When Fe5SiN6 in C2, No. 5 is calculated with r2SCAN, the unit-cell volume (Z = 2) is 257.0 Å³.
We ran r2SCAN on MnRuCu3As in P3m1 and found that its unit-cell volume (Z = 1) is 79.08 Å³ and its volume per atom is 13.18 Å³.
When YV5Co3 in Pmm2, No. 25 is calculated with r2SCAN, the unit-cell volume (72 atoms) is 1022 Å³ and the volume per atom is 14.19 Å³.
We ran PET-OMAD-S (machine-learned potential) on K2CdSbH in P21/m, No. 11 and found that its unit-cell volume is 281.6 Å³ and its number of atoms in the cell is 10.
We ran PBE on pyrochlore AgSbO3 and found that its unit-cell volume (Z = 16) is 1134 Å³.
When Ba2HfO4 in I4/mmm, No. 139 is calculated with PBE0, the unit-cell volume (14 atoms) is 233.2 Å³.
When Zr3Ni7B2 in R-3m, No. 166 is calculated with r2SCAN, the unit-cell volume (hexagonal axes, 36 atoms) is 437.0 Å³.
We ran PBEsol on Ta2Co3Al3 in P-4m2, No. 115 and found that its unit-cell volume is 107.6 Å³, its number of formula units Z is 1 and its volume per atom is 13.45 Å³.
When NiAu3In in I4mm is calculated with PBEsol, the unit-cell volume is 164.6 Å³ and the number of atoms in the cell is 10.
We ran HISS on TiAg in Pmma (remark: doubtful) and found that its unit-cell volume is 70.24 Å³ and its number of formula units Z is 2.
We ran r2SCAN on Sr2ZrTiO6 in I4/m, No. 87 and found that its unit-cell volume is 259.1 Å³, its number of formula units Z is 2 and its volume per atom is 12.95 Å³.
We ran r2SCAN on Sc2O2Se in P63/mmc, No. 194 and found that its unit-cell volume is 143.0 Å³ and its number of atoms in the cell is 10.
When Pb2SnHf3O9 in P4/mmm, No. 123 is calculated with MACE-MPA-0 (machine-learned potential), the unit-cell volume (Z = 1) is 214.9 Å³.
We ran LDA on As4Se3 in R-3m, No. 166 (remark: doubtful: it relaxed to a cell whose proportions differ from the given one's by over 8%) and found that its unit-cell volume (hexagonal axes, Z = 3) is 445.7 Å³.
We ran PBEsol on wurtzite SiC and found that its unit-cell volume is 41.41 Å³ and its number of atoms in the cell is 4.
When SrPtWO6 in P312, No. 149 is calculated with PET-OMAD-S (machine-learned potential), the unit-cell volume is 126.0 Å³ and the number of formula units Z is 1.
When Na4P2Se6 in P-1 is calculated with r2SCAN+rVV10, the unit-cell volume (Z = 1) is 302.0 Å³.
We ran r2SCAN on Tb8MgO8Cl10 in P-3m1, No. 164 and found that its unit-cell volume is 556.7 Å³, its number of formula units Z is 1 and its volume per atom is 20.62 Å³.
When Rh3Pd5 in I-4m2, No. 119 is calculated with BEEF-vdW, the unit-cell volume is 242.7 Å³ and the number of atoms in the cell is 16.
We ran r2SCAN on Sc4TlAl in P-6m2, No. 187 and found that its unit-cell volume (6 atoms) is 133.3 Å³.
When Sr2Sb2O7 in Fd-3m, No. 227 is calculated with HSE06, the unit-cell volume is 1178 Å³ and the number of atoms in the cell is 88.
We ran PET-OMat-S (machine-learned potential) on MnIr3Ga4 in Im-3m, No. 229 (remark: not the ground state) and found that its unit-cell volume is 222.2 Å³, its number of formula units Z is 2 and its volume per atom is 13.89 Å³.
We ran r2SCAN on Sr2MnFeO5 in I4mm, No. 107 and found that its unit-cell volume (18 atoms) is 233.5 Å³.
When WTiC2 in P-6, No. 174 is calculated with HSE03, the unit-cell volume is 132.9 Å³, the number of formula units Z is 3 and the volume per atom is 11.08 Å³.